DFT results

Within r²SCAN, BaIrSn2 (Cmcm) is found to have an interband ε2 (0.5 eV) of 39, an interband ε2 (0.75 eV) of 29, an interband ε2 (1 eV) of 19, an interband ε2 (1.25 eV) of 15, an interband ε2 (1.5 eV) of 14 and an interband ε2 (2 eV) of 11. Ba2InSi (Amm2) was studied in r²SCAN, where its interband ε2 (3 eV) equals 11 and its interband ε2 (5 eV) equals 5.5. Within r²SCAN, Zn2CuLa (F-43m, #216) is found to have an interband ε2 (0.5 eV) of 50, an interband ε2 (0.75 eV) of 35, an interband ε2 (1 eV) of 28, an interband ε2 (1.25 eV) of 36, an interband ε2 (1.5 eV) of 43 and an interband ε2 (2 eV) of 20. Within r²SCAN, AlInPd6 (P4/mmm, #123) is found to have an interband ε2 (0.5 eV) of 34, an interband ε2 (0.75 eV) of 23, an interband ε2 (1 eV) of 23, an interband ε2 (1.25 eV) of 25, an interband ε2 (1.5 eV) of 26 and an interband ε2 (2 eV) of 32. SnCa2SbN (P4/mmm, #123) was studied in r²SCAN, where its interband ε2 (0.5 eV) equals 33, its interband ε2 (0.75 eV) equals 32, its interband ε2 (1 eV) equals 31, its interband ε2 (1.25 eV) equals 25, its interband ε2 (1.5 eV) equals 22 and its interband ε2 (2 eV) equals 15. Ni2LaP2 (I4/mmm, #139) was studied in r²SCAN, where its interband ε2 (3 eV) equals 9.7 and its interband ε2 (5 eV) equals 8.9. Within r²SCAN, IrNdSi3 (I4mm, #107) is found to have an interband ε2 (3 eV) of 19 and an interband ε2 (5 eV) of 8.7. Within r²SCAN, Cu3PdHf2 (P4mm, #99) is found to have an interband ε2 (3 eV) of 14 and an interband ε2 (5 eV) of 12. AlV2Ti (F-43m, #216) was studied in r²SCAN, where its interband ε2 (3 eV) equals 20 and its interband ε2 (5 eV) equals 7.3. ZrSc2N3 (P-3m1, #164) was studied in r²SCAN, where its interband ε2 (0.5 eV) equals 4.1, its interband ε2 (0.75 eV) equals 39, its interband ε2 (1 eV) equals 8.4, its interband ε2 (1.25 eV) equals 3.3, its interband ε2 (1.5 eV) equals 1.6 and its interband ε2 (2 eV) equals 0.52. Within r²SCAN+rVV10, Th4Sb2AsP (P2/m, #10) is found to have an interband ε2 (0.5 eV) of 66, an interband ε2 (0.75 eV) of 22, an interband ε2 (1 eV) of 30, an interband ε2 (1.25 eV) of 15, an interband ε2 (1.5 eV) of 8.3 and an interband ε2 (2 eV) of 6.0. Au2PdY (Fmmm, #69) was studied in r²SCAN, where its interband ε2 (3 eV) equals 13 and its interband ε2 (5 eV) equals 7.0.